Calculated properties

At the HSE06 level, ZnFeSnO4 (P4122) shows a largest absolute integrated magnetization in any Fe atomic sphere of 3.46 Bohr magnetons. According to r2SCAN, Zn2SiO4 (I-42d) (temperature: 300) has a largest eigenvalue of κ<sub>lat</sub> (r2SCAN, phonon BTE, T = 300 K) of 11.08 W m⁻¹ K⁻¹, a r2SCAN-BTE orientationally averaged lattice thermal conductivity at 300 K in the isotopically pure limit of 10.79 W m⁻¹ K⁻¹, a four-phonon contribution to the total scattering rate of heat-carrying phonons at 300 K (BTE, r2SCAN) of 6.1 %, a phonon mean free path at 50% cumulative lattice thermal conductivity at 300 K (BTE, r2SCAN) of 81.3 nm, a r2SCAN-BTE κ<sub>l</sub> ∥ a at 300 K of 10.25 W m⁻¹ K⁻¹ and a b-axis κ<sub>l</sub> at T = 300 K obtained by solving the BTE with the r²SCAN functional of 10.25 W m⁻¹ K⁻¹. At the HSE06 level, CePtSn (P-62m) shows a calculated band-gap energy of 0.00 eV. At the HSE06 level, AgAlZrSe4 (I-4) shows a calculated E<sub>g</sub>^dir of 2.795 eV and an orientationally averaged effective hole mass (harmonic average) of 1.200 m_0. At the G0W0 with the Wannier-Mott model (from r2SCAN) level, T2-MgAl<sub>2</sub>C<sub>2</sub> (remark: with the binding by the Wannier-Mott model) shows an energy of the lowest-lying direct excitonic state at the G₀W₀+BSE level of 4.03 eV. At the SevenNet-0 (machine-learned potential) level, the (110) face of La<sub>2</sub>YCu<sub>3</sub>O<sub>6</sub> (C2/m) (10.8-Å-thick slab) shows a surface energy σ of 0.62 J/m2. At the HSE06 level, nitrogen substituting for carbon in GeSiCSn (I2<sub>1</sub>2<sub>1</sub>2<sub>1</sub>) (on 1 of 8 sublattice sites) shows a calculated largest energy gap near the Fermi level of 0.459 eV and a calculated ε(lowest unoccupied) − ε(highest occupied) of 0.000 eV. At the r2SCAN+rVV10 level, RbSnBrCl2 (P21/m) shows an energy separation between the two highest valence bands of 0.00 eV. At the r2SCAN level, ZnBeSe<sub>2</sub> (Cm) shows an average QTAIM atomic volume of Zn of 14.2 Å^3, an average QTAIM atomic volume of Be of 2.4 Å^3 and an average QTAIM atomic volume of Se of 31.3 Å^3. At the r2SCAN level, Zr<sub>6</sub>RuO (P-1) shows a theoretical density of 7.19 g/cm³, an energy relative to competing phases of 56 meV per atom, a cohesion energy of 6.30 eV atom⁻¹ and a N(E<sub>F</sub>) of 0.47 per eV per atom. According to r2SCAN+rVV10, hexagonal MoP (10-11) grown on tetragonal CdZnTe<sub>2</sub> (100) [zincblende (110)] (remark: this method failed a lab check: work of separation) has an ideal work of separation (W<sub>sep</sub>) of 1.57 J/m2. According to r2SCAN+rVV10, tetragonal FePt (001) grown on trigonal Sm<sub>2</sub>O<sub>2</sub>Se (01-11) has a closest atomic contact across the interface of 2.15 Å and an interfacial dipole energy of 1.48 eV.